Calculated properties

Calculations on Nb₆Ta₂Zr (space group C2/m) with r²SCAN yield an absorptive part of the interband relative permittivity at 0.5 eV of 145, an absorptive part of the interband relative permittivity at 0.75 eV of 63, an absorptive part of the interband relative permittivity at 1 eV of 30, an absorptive part of the interband relative permittivity at 1.25 eV of 20, an absorptive part of the interband relative permittivity at 1.5 eV of 16 and an absorptive part of the interband relative permittivity at 2 eV of 14.
With r²SCAN+rVV10, we obtain for Al2SeS2 (space group I41md) a m_e* (∥ ab) of 0.36 m₀ and an electron mass parallel to the c-axis of 0.49 m₀.
Calculations on PdRh₂Mo (space group Pmmn) with r²SCAN yield a DOS at E_F of 0.72 per eV per atom.
With r²SCAN+U, we obtain for BiCoRuO6 (space group P312) (at 600 K) a 50% thermal conductivity accumulation frequency of 69 cm^-1 and a 90% thermal conductivity accumulation frequency of 306 cm^-1.
Calculations on CrRb₆F₁₂ (space group P-1) with HSE06 yield a theoretical direct band gap of 2.70 eV.
Calculations on U₂SbTe (space group R-3m) with r²SCAN+rVV10 yield a maximum local magnetic moment of 2.64 Bohr magnetons, a volume magnetization μ_0M of 0.56 T, a magnitude of the spin polarization at the Fermi level of 40 % and an E(lowest non-FM order) − E(FM) of 36 meV per magnetic atom.
With r²SCAN+rVV10, we obtain for C₂₂H₂₄La₂O₁₆ (space group P-1) a 5d-projected electron count per La site in the occupied bands of 1.1, a mean energy of the filled lanthanum 5d states measured from the valence band edge of -3.68 eV, a 4f-projected electron count per La site in the occupied bands of 0.2, a mean energy of the filled lanthanum 4f states measured from the valence band edge of -2.48 eV, a 1s-projected electron count per H site in the occupied bands of 0.6 and a mean energy of the filled hydrogen 1s states measured from the valence band edge of -5.26 eV.
Calculations on MnFe₂Sb₂P₆O₂₄ (space group R-3) with r²SCAN+U and HSE06 yield a highest longitudinal-optic (LO) polar mode frequency of 1292 cm^-1.
With r²SCAN+U, we obtain for RuCu₂BiO₆ (space group C2/c) a net magnetization of 0.10 μB per atom.
With r²SCAN+rVV10+SOC, we obtain for PbSnSSe (space group Cm) a mixing energy relative to Pb₂SSe and Sn₂SSe in the C2/m structure of -2.914 meV per atom.
With r²SCAN+rVV10, we obtain for BaTiSe3 (space group P63/mmc) a solar absorptance α_s (opaque) of 68 %, a T_lum (film thickness 10 nm) of 54 %, a width of the hyperbolic frequency range of 0.17 eV and a mean interband ε″ (800–2500 nm) of 6.1.
With r²SCAN, we obtain for FeCrZr (space group C2/m) a volume magnetization μ_0M of 0.45 T and a spin polarization P at the Fermi energy of 26 %.
Calculations on BiNbZr₂ (110) (space group P4/mmm) (10.4 Å film) with PBEsol yield a work function Φ of 4.14 eV.
With r²SCAN, we obtain for chalcopyrite BeGeN₂ a vibrational contribution to the free energy at 50 K of 101 meV per atom, a vibrational contribution to the free energy at 100 K of 101 meV per atom, a vibrational contribution to the free energy at 200 K of 98 meV per atom, a vibrational contribution to the free energy at 298 K of 90 meV per atom, a vibrational contribution to the free energy at 600 K of 37 meV per atom and a vibrational contribution to the free energy at 1000 K of -84 meV per atom.
With r²SCAN, we obtain for Zn₂RuY (space group P2₁/m) an atomic volume of 17.6 Å3/atom.
Calculations on triclinic bikitaite (Li₂Al₂Si₄O₁₁(OH)₂·H₂O) with r²SCAN yield an average electron effective mass of 0.54 m₀.
Calculations on amorphous 54.8Al₂O₃–41.3SiO₂–4B₂O₃ (mol%) with r²SCAN+rVV10 (remark: a learned potential made the glass) yield a Cahill minimum lattice thermal conductivity at 300 K of 1.3 W/m-K, a Cahill-Pohl minimum thermal conductivity at high temperature of 1.7 W/m-K, a longitudinal acoustic (LA) sound velocity v_LA of 7.27 km/s and a transverse acoustic velocity of 4.11 km/s.
With r²SCAN+rVV10, we obtain for TaOBr₂ (space group C2/m) an intralayer electron effective mass of 0.63 m₀, an electron DOS effective mass of 1.3 m₀, an effective conduction band density of states (300 K) of 3.7e+19 cm^-3, an energy difference between the first and second conduction bands of 0.42 eV, a valence-band hole effective mass of 5.8 m₀ and an in-plane m_h* of 6.5 m₀.
With r²SCAN+rVV10 and r²SCAN, we obtain for MgBi₂Te₄ (space group R-3m) a dimensionless Fröhlich hole–phonon coupling constant of 0.732, an E_b (hole polaron) of 13 meV, a hole polaron effective mass of 0.44 m₀ and a ⟨ħω_LO⟩ of 17 meV.
With HSE06 + spin-orbit coupling, we obtain for electrons in Bi4GeTe7 (space group P-3m1) a thermoelectric power at 600 K and a carrier density of 1e+19 cm⁻³ of -75 μV/K and a thermoelectric power at 600 K and a carrier density of 1e+20 cm⁻³ of -96 μV/K.
Calculations on cubic ZrBaO₃ (space group Pm-3m) with LDA yield a static k value of 71.5. In experiments on ZrBaO3 (Pm-3m), the static permittivity is 43 (perovskite, 298 K).
With PET-OMat-S (machine-learned potential), we obtain for Zn₅Pd₄ (space group I4/mmm) a lowest ω_opt(Γ) (< 0 if imaginary) of 30.75 cm^-1.
With r²SCAN, we obtain for InTi₃C₂ (space group P6₃/mmc) a ρλ figure of merit along the worst transport axis of 52.5 ×10⁻¹⁶ Ω m².
With r²SCAN, we obtain for SrLi₃P₂ (20-1) (space group C2/m) a surface ionization potential of 2.65 eV.